Computed values

Cr4 Ga1 Te8 in F-43m, No. 216 by r2SCAN → max. atomic moment 3.12 Bohr magnetons, magnetization 0.36 T, magnitude of the spin polarization at the Fermi level 65 %, energy gain of the FM state over the most stable alternative spin configuration 9 meV per magnetic atom
ordered CuIn0.5Al0.5Se1.5S0.5 in P1, No. 1 by HSE06 + spin-orbit coupling → relaxation-time-normalized electrical conductivity of the undoped crystal at 900 K 0.00040 ×10¹⁸ per Ω m s
Cu1 K5 Sb2 in R-3m, No. 166 by r2SCAN+rVV10 → formation energy from the elements -0.48 eV per atom
CHCl3 in Pnma by r2SCAN+rVV10 → C 2p orbital occupancy per atom 2.9, H 1s orbital occupancy per atom 0.7, centre of gravity of the occupied H 1s states with respect to the top of the valence band -5.72 eV, Cl 3p orbital occupancy per atom 5.1, centre of gravity of the occupied Cl 3p states with respect to the top of the valence band -1.77 eV
La2Al2SeS3 in Pm by LDA (remark: doubtful: it includes the strain energy of another functional's geometry) → LaAlSe2–LaAlS2 mixing energy (P21/m endmembers as reference) 12.54 meV atom⁻¹
Co2Pd in P-3m1 by r2SCAN → plasma energy 6.60 eV, rms Fermi velocity ⟨v_F²⟩^(1/2) 5.08 ×10⁵ m/s, bulk resistivity × electron mean free path 7.29 ×10⁻¹⁶ Ω m², lowest free-carrier plasma energy 5.64 eV, largest intraband plasma frequency 7.03 eV, resistivity scaling figure of merit ρλ for the best axis 6.09 ×10⁻¹⁶ Ω m²
amorphous GeO2, O vacancy by HSE06 (remark: this method failed its lab check; a learned potential made the glass) → site-to-site spread (1σ) of the (+2/+1) transition level above the valence band maximum 0.58 eV, site-to-site spread (1σ) of the (+1/0) transition level above the valence band maximum 0.30 eV, site-to-site spread (1σ) of the (-1/-2) transition level above the valence band maximum 0.54 eV, site-to-site spread (1σ) of the (+2/0) transition level above the valence band maximum 0.30 eV, site-to-site spread (1σ) of the (0/-2) transition level above the valence band maximum 0.38 eV
Mg1 O8 Si2 Sr3 in C2/c, No. 15 by r2SCAN (remark: without LO-TO splitting) → highest Γ-point phonon frequency 1073 cm⁻¹
C6H4O4N2·H2O in P-1, No. 2, (10-2) face by r2SCAN+rVV10 → surface energy per unit area 0.15 J/m2
Er1 K2 Pr1 Se4 in P2/m, No. 10 by r2SCAN+rVV10 → hole effective mass along the a axis 0.53 m_0, effective mass of holes in the b direction 0.54 m_0, out-of-plane hole effective mass (⊥ ab) 2.8 m_0
Ba1 O9 Te4 in C2/c, No. 15, La_Ba defect by r2SCAN with HSE06 band edges → (1+/1-) defect level above the top of the valence band 3.13 eV, (1+/1-) defect level below the bottom of the conduction band 1.17 eV
Bi1 O8 P2 Sc1 in P-3m1, No. 164 by r2SCAN → m_e* (∥ ab) 1.8 m_0, electron effective mass along c 2.4 m_0
B5 Ba1 K1 O9 in P21/c, No. 14, at a temperature of 300 K by r2SCAN → cubic anharmonic force as a percentage of the harmonic force at classical thermal displacements 13, four-phonon scattering as a percentage of all scattering of heat-carrying phonons 21, off-diagonal contribution to lattice thermal conductivity in percent 22
Pb2 S3 in R-3m, No. 166 by r2SCAN+rVV10 → mass density 6.943 g/cm³, average nearest-neighbor distance ⟨d_NN⟩ 2.762 Å, cell length a 4.022 Å, unit cell dimension c 26.15 Å, average of the 6 shortest interatomic distances from the Pb site 2.828 Å
C1 Ge2 in I-4m2, No. 119 by MACE-MPA-0 (machine-learned potential) → mean atomic volume 15.0 Å^3/atom
Zr4AlSnN2 in P-6m2 by r2SCAN → real part of the dielectric function at 633 nm 4.5, imaginary permittivity ε″ at 633 nm 19